First-principles data

When an ErPt2 contact to AlN(000-1) is calculated with r²SCAN, the interface energy is 1.58 J/m². We ran r²SCAN on Cr on GaAs(110) and found that its interface energy is 1.73 J/m². We ran r²SCAN on a Ta2Si contact to O-terminated diamond(001) and found that its interface energy is -2.18 J/m². We ran r²SCAN on a NbAu2 contact to 4H-SiC(0001) and found that its interface energy is 1.66 J/m². When a WSi2 contact to CdS(000-1) is calculated with r²SCAN, the interface energy is 1.63 J/m². We ran r²SCAN on Zn on Cd2SeTe(110) and found that its interface energy is 0.46 J/m². We ran r²SCAN on an Os contact to ZnO(000-1) and found that its interface energy is 3.05 J/m². We ran r²SCAN on HfSi2 on Si(111), with segregated Se and found that its interface energy is 0.96 J/m². We ran r²SCAN on a TaSi2 contact to InGaP2(110) and found that its interface energy is 1.46 J/m². When a TiN contact to GaAs(110) is calculated with r²SCAN, the interface energy is 1.77 J/m². We ran r²SCAN on a Gd5Si3 contact to AlN(0001) and found that its interface energy is 1.53 J/m². We ran r²SCAN on Li on GaN(000-1) and found that its interface energy is 0.02 J/m².